DFT results

Task: estimate the HSE06+SOC result for holes in iridarsenite (IrAs2) (space group P21/c).
Answer: S (600 K, doping 1e+18 cm⁻³) 652 μV/K, S (600 K, doping 1e+19 cm⁻³) 455 μV/K, S (600 K, doping 1e+20 cm⁻³) 270 μV/K and S (600 K, doping 1e+21 cm⁻³) 118 μV/K

Task: estimate the r²SCAN result for Mo3S3I (space group R-3).
Answer: Mo 4d orbital occupancy per atom 5.2, normalized first moment of the occupied Mo 4d projected density of states about E_F -2.66 eV, S 3p orbital occupancy per atom 4.5, normalized first moment of the occupied S 3p projected density of states about E_F -3.83 eV, I 5p orbital occupancy per atom 5.0 and normalized first moment of the occupied I 5p projected density of states about E_F -3.54 eV

Q: What does r²SCAN give for cobalt nickel arsenide (CoNi3As2) (space group Ibam, #72)?
A: The Weiss constant θ is 6.5 K.

Q: What does r²SCAN give for Y4Ni2GaGe4 (space group C2/m)?
A: The volume-normalised absorption cross-section of a small spherical particle in water over 400–700 nm is 14 μm²/μm³ and the volume-normalised absorption cross-section of a small spherical particle in water over 700–1350 nm is 4.9 μm²/μm³.

Task: estimate the r²SCAN result for Mn2NiIr9 intermetallic (space group P4/mmm, #123).
Answer: bulk resistivity times mean free path along the axis where the product is largest 18.0 ×10⁻¹⁶ Ω m²

Task: estimate the r²SCAN result for Y3Cu6Ga5 intermetallic (space group Immm, #71).
Answer: compression modulus 104 GPa

Q: What does PET-OMat-S (machine-learned potential) give for Hf8Ru3Ni intermetallic (space group P4/mmm, #123)?
A: The heat of formation is -0.4 eV atom⁻¹.

Task: estimate the r2SCAN+rVV10 result for P-31m BaSb2O6(11-20) grown on Pbcm PbO(100).
Answer: work per unit area to separate the interface into two free surfaces 0.40 J m⁻², shortest distance across the interface 2.87 angstrom and potential step due to the interface dipole 0.16 eV

Q: What does r2SCAN+U give for B2O6Sr2V (space group R-3m, #166)?
A: The in-plane electron effective mass m*_ab is 0.75 m_e and the electron effective mass along [001] is 0.36 m_e.

Q: What does r²SCAN give for P migration by the vacancy mechanism in AlAs (space group F-43m) (zinc-blende, on As's site, paired with a vacancy of As, charge +1) (remark: The lowest form's or the saddle's largest moves, in the smaller cell and then in HSE06, add up to over 0.8 Å, so HSE06's value is less sure)?
A: The migration barrier for 3D diffusion is 2.70 eV and the highest TS energy among impurity hops is 2.70 eV.

Task: estimate the B3LYP result for Au2GeSe2Te2Zn (space group P1, #1).
Answer: computed smallest direct gap 2.304 eV

Q: What does r2SCAN+U give for monoclinic FeLi2O8S2 (T = 300 K)?
A: The frequency at 50% cumulative lattice thermal conductivity is 63 1/cm and the frequency at 90% cumulative lattice thermal conductivity is 165 1/cm.